When the BeSiAsP(102) surface [Pmm2] is calculated with r2SCAN (remark: may be polar), the specific surface energy is 1.30 J/m2.